MgHgZn2Se4 [I-4, no. 82] | r²SCAN | magnetic moment 0.00 μB/formula unit
Na2Nd2Cu(BO3)3 [Ima2, no. 46] | r²SCAN (remark: 4f moments left out) | total spin moment per formula unit 0.00 μB
LiCoF4 [P2_1/c, no. 14] | AM05 (remark: not the ground state) | net moment per formula unit 4.00 μB
CoTi2Se4 [C2/m, no. 12] | r²SCAN (remark: other calculations of this phase find no net moment) | total spin moment per formula unit 1.13 μB
MnPdS2 [R-3m, no. 166] | N12 (remark: other calculations of this phase find no net moment) | total magnetic moment per formula unit 2.65 μ_B
In2HfI6 [P21/c] | r²SCAN+rVV10 | total magnetic moment per formula unit 0.00 μ_B
FeRhPtZn [F-43m, no. 216] | r²SCAN | magnetic moment per formula unit 4.31 μB
Sn4SbTe3 [I4/mmm, no. 139] | optB86b-vdW | total magnetic moment per formula unit 0.00 μB
Ba21OSe6S8F12 [P31m, no. 157] | r²SCAN | magnetic moment 0.00 μB/formula unit
La2AgZn5 [Cmcm, no. 63] | r²SCAN | net magnetic moment 0.00 μB per formula unit
Ti2Pb2C [R-3m, no. 166] | r²SCAN | net magnetic moment 0.33 μB per formula unit
Y6MnAs2 [P-62m] | r²SCAN | M_tot 1.47 μB per formula unit
BaSr7Ga4Nb4O24 [P3m1, no. 156] | PBE0 | magnetic moment 0.00 μB/formula unit
CaPr2S4 [I-42d, no. 122] | HSE06 (remark: 4f moments left out) | total magnetic moment 0.00 μB per formula unit
Ca2TcN3 [C2/c, no. 15] | r²SCAN | net moment 0.00 μB/formula unit
La5AuTe4 [I4/m] | r²SCAN | total spin moment 0.00 μB/formula unit